Computed values

Calculations on AuAg3Cs6I2 in I4mm with r2SCAN yield a unit cell volume of 1080 Å³ and a number of formula units Z of 2.
Calculations on VCrCoO7 in P-1 with r2SCAN+U yield a unit cell volume of 250.6 Å³ and a number of atoms in the cell of 20.
Calculations on Sn3In2Sr2 in C2/m with SevenNet-l3i5 (machine-learned potential) yield a conventional cell volume (Z = 2) of 433.4 Å³.
Calculations on CuPbAsS3 in Pmn21 with LDA yield a conventional cell volume of 505.2 Å³ and a number of atoms in the cell of 24.
With OFR2, we obtain for InGaNAs in Pmn21 a cell volume V (8 atoms) of 149.0 Å³.
With HSE06, we obtain for InMg3Zn4La4 in Pm a unit cell volume (Z = 1) of 308.5 Å³ and a volume per atom of 25.71 Å³.
With MEAM (force field), we obtain for NiPd2 in Immm a unit-cell volume (6 atoms) of 82.20 Å³.
With MS-B86bl, we obtain for Ta2Si3C5 in P3m1 a conventional cell volume (10 atoms) of 119.7 Å³ and a volume per atom of 11.97 Å³.
With LDA, we obtain for AlAu2 in I4/mcm a unit cell volume of 208.0 Å³ and a number of atoms in the cell of 12.
With r2SCAN, we obtain for Au2CaBaSb2 in P-3m1 a volume of the conventional unit cell (6 atoms) of 169.0 Å³.
With r2SCAN, we obtain for LaCdNpO6 in P-31c a unit cell volume of 281.2 Å³, a number of formula units Z of 2 and a volume per atom of 15.62 Å³.
Calculations on zirconium(I) bromide (ZrBr) in P21/m with PBE yield a cell volume V (16 atoms) of 408.8 Å³.
Calculations on Mn2ErAs2 in Cmcm with PBE yield a volume of the conventional unit cell of 407.2 Å³, a number of formula units Z of 4 and a volume per atom of 20.36 Å³.
With r2SCAN, we obtain for NpMg2LiO6 in R3 a unit-cell volume (hexagonal axes) of 343.2 Å³ and a number of formula units Z of 3.
With rev-vdW-DF2, we obtain for RuTa3 in Fm-3m a unit-cell volume of 266.2 Å³, a number of atoms in the cell of 16 and a volume per atom of 16.64 Å³.
With LDA, we obtain for GaCdAsTe in R3m a volume of the conventional unit cell (hexagonal axes) of 329.6 Å³ and a number of formula units Z of 3.